* InMn₃O₆ in R3: DFT (PBEsol) (remark: not the ground state) unit cell volume (hexagonal axes) 317.7 Å³, number of atoms in the cell 30
* CoFe₂Pt₃ in P2/m: DFT-LDA unit cell volume 77.38 Å³, number of formula units Z 1, volume per atom 12.90 Å³
* HgO₆Ta₂ in P-31m: r2SCAN+rVV10 cell volume 116.5 Å³, number of formula units Z 1, volume per atom 12.94 Å³
* tetragonal LaO₄V: r2SCAN meta-GGA volume of the unit cell 364.8 Å³, number of atoms in the cell 24
* CaF₄Mg in I4₁md: LAK conventional cell volume 318.5 Å³, number of formula units Z 4
* vysotskite (PdS) in P42/m: RPBE unit cell volume (Z = 8) 290.9 Å³, volume per atom 18.18 Å³
* Ga₂HgO₂Se₂ in P2₁: r2SCAN meta-GGA conventional cell volume (14 atoms) 277.6 Å³, volume per atom 19.83 Å³
* Cd4S2SeTe in Cm: DFT (PBEsol) unit cell volume 445.3 Å³, number of formula units Z 2
* Al₅Au₂Sr in Immm: r2SCAN meta-GGA unit cell volume 312.3 Å³, number of atoms in the cell 16
* O₃Tc in Pm-3m: r2SCAN meta-GGA cell volume 51.96 Å³, number of atoms in the cell 4
* P₂V in C2/m: SG4 cell volume V (Z = 4) 157.7 Å³
* CrN in I4/mmm: optB86b-vdW volume of the unit cell (Z = 2) 34.55 Å³
* O₂₃Se₃U₃V₂ in C2: r2SCAN+rVV10 conventional cell volume 1880 Å³, number of atoms in the cell 124, volume per atom 15.16 Å³
* Al₅NiScSi₃ in R3m: r2SCAN meta-GGA conventional cell volume (hexagonal axes, Z = 3) 549.0 Å³, volume per atom 18.30 Å³
* rhombohedral LaAlO3 in R-3c: DFT (PBE) volume of the conventional unit cell (hexagonal axes, 30 atoms) 336.1 Å³
* F₅Fe₂NaO in Imm2: PBE+U conventional cell volume (18 atoms) 237.6 Å³